Nb2MnPt3 (Cmmm)
functional: r²SCAN
states at Fermi level with spin-orbit coupling: 0.58 per eV per atom
cohesive energy with spin-orbit coupling: 5.84 eV/atom

FeCrO4F (C2/c)
functional: r²SCAN+U and HSE06
electronic permittivity: 4.14
ionic permittivity: 8.25
refractive index: 2.04
birefringence: 0.252
reflectance below the gap: 0.116
electronic polarisability: 11.3 Å³ per formula unit

zinc telluride (ZnTe) (P63mc), Co replacing Zn, Wyckoff site 2b, x = 1/3, y = 2/3, z = 0.12
functional: HSE
remark: further charges may be stable
transition level above valence band (0/-1): 1.55 eV
transition level below conduction band (0/-1): 0.78 eV

Fr2CuO2 (I4/mmm)
functional: r²SCAN+rVV10
unscreened plasma energy of free electrons: 1.45 eV
least unscreened plasma energy over polarisations: 0.52 eV
lowest plasmon: 1.02 eV
width of clear window above plasmon: 3.18 eV
plasmonic quality −ε1/ε2 at 633 nm: 0.28
sunlight absorbed by an opaque piece: 78 %

Cu7Sn (Fm-3m)
functional: r²SCAN
absorption of a small sphere in water (400 to 700 nm): 22 μm²/μm³
absorption of a small sphere in water (700 to 1350 nm): 2.0 μm²/μm³

Zr6RuIn2 (P-62m)
functional: r²SCAN
interband ε2 (3 eV): 15
interband ε2 (5 eV): 9.1

C16H16BClFeO3 (P-1)
functional: r²SCAN+rVV10
distance to the next valence band: 0.00 eV

CaAl2Te4 (P4/nbm)
functional: r²SCAN+rVV10 with HSE06 band edges
p type limit above valence band: 0.21 eV
n type limit below conduction band: 0.32 eV

NbWNi6 (Pmm2)
functional: r²SCAN
colour CIELAB (L*): 82
colour CIELAB (a*): 1
colour CIELAB (b*): -1
colour CIELAB (C*): 2

TiPt4Al3 (Pmma)
functional: r²SCAN
resistivity times mean free path along worst axis: 37.9 ×10⁻¹⁶ Ω m²

TlCdBiCl6 (P312)
functional: DD-PBE0
calculated band gap: 5.41 eV

C12H12ClN3O5 (P-1)
functional: r²SCAN+rVV10 shifted to the HSE06 gap
refractive index at 589 nm (at 20° from c): 1.51
refractive index at 589 nm (at 40° from a): 1.87
refractive index at 589 nm (at 42° from b): 2.66

WNiRu3 (Cm)
functional: GGA-PBEsol
density of states within about 0.4 eV of the Fermi level: 0.875 states/eV per atom
energy of mixing from WNi4 and WRu4 in the I4/m structure: 22.75 meV/atom

Cs2S2O3 (P21/c)
functional: r²SCAN
energy above hull: 44 meV/atom
cohesive energy: 3.93 eV/atom
density: 3.70 g/cm³

alpha-FeP4 (P21/c), (001) surface, ending in P over 2 P and P, from the bulk band edges
functional: r²SCAN
surface electron affinity: 4.15 eV

Cu4Zr2TeS5 (Cm)
functional: PET-OMAD-S (machine-learned potential)
bulk modulus: 60 GPa